DFT results

tetragonal Ti4Os5Al (P4/mmm, #123) / r2SCAN / unit cell volume 144.0 Å³ / number of formula units Z 1
C6H11AuCl2S3 (P212121) / HSE06+D3 / unit cell volume 1158 Å³ / number of formula units Z 4
Al3PAsSb (C222) / HSE06 / unit cell volume 576.7 Å³ / number of atoms in the cell 24 / volume per atom 24.03 Å³
hexagonal WB2S4 (P-6m2, #187) / HSE06+D3 / unit cell volume (7 atoms) 102.8 Å³ / volume per atom 14.69 Å³
SnReS4 (P2/m) / r2SCAN+rVV10 / unit cell volume 121.5 Å³ / number of formula units Z 1
orthorhombic BiNiO3 (P2_12_12_1, #19) / r2SCAN+U / unit cell volume (Z = 16) 987.2 Å³
alpha-cristobalite SiO2 / PBE / unit cell volume 179.1 Å³ / number of formula units Z 4
cubic ZrIn6 (Fm-3m, #225) / OFR2 / unit cell volume 690.7 Å³ / number of atoms in the cell 28
cubic TiNi12In2Ga13 (F-43m, #216) / r2SCAN+rVV10 / unit cell volume 1514 Å³ / number of formula units Z 4
orthorhombic TaW2B4 (Immm, #71) / PBEsol / unit cell volume 136.1 Å³ / number of formula units Z 2
rhombohedral CuIrNiAl (R3m, #160) / PBE / unit cell volume (hexagonal axes) 306.3 Å³ / number of formula units Z 6
Ta4AlGe (I422) / r2SCAN / unit cell volume (12 atoms) 202.1 Å³ / volume per atom 16.84 Å³
trigonal SnSiGe2 (P3m1, #156) / PET-OMAD-S (machine-learned potential) / unit cell volume (4 atoms) 98.73 Å³
orthorhombic KLi(NH2)2 (Pnma, #62) / r2SCAN+rVV10 / unit cell volume (32 atoms) 301.1 Å³
orthorhombic Ca2IrPtSn4 (Amm2, #38) / HISS+SOC / unit cell volume (Z = 2) 353.6 Å³
In3Ga2AlAs6 (Cm) / MACE-MPA-0 (machine-learned potential) / unit cell volume (Z = 2) 638.6 Å³
trigonal Sc9Mg3O2 (P-3m1, #164) / r2SCAN / unit cell volume 277.9 Å³ / number of atoms in the cell 14 / volume per atom 19.85 Å³
tetragonal HfTaAg (P4/nmm, #129) / PBEsol / unit cell volume (6 atoms) 110.2 Å³
monoclinic Pr5C2Br9 (P2_1/c, #14) / r2SCAN+rVV10 / unit cell volume 1916 Å³ / number of atoms in the cell 64
rhombohedral Pb4SSe2Te (R3m, #160) / PET-OMat-S (machine-learned potential) / unit cell volume (hexagonal axes) 732.7 Å³ / number of formula units Z 3
trigonal KLiZrF6 (P312, #149) / r2SCAN / unit cell volume 143.5 Å³ / number of atoms in the cell 9
monoclinic In2Ga2Te3Se3 (Cm, #8) / rev-vdW-DF2 / unit cell volume 582.7 Å³ / number of atoms in the cell 20
cubic LiBa4Nb3O12 (Im-3m, #229) / PBEsol / unit cell volume (Z = 2) 544.3 Å³ / volume per atom 13.61 Å³
orthorhombic CoCuAgAl2 (Cmcm, #63) / r2SCAN / unit cell volume (20 atoms) 284.3 Å³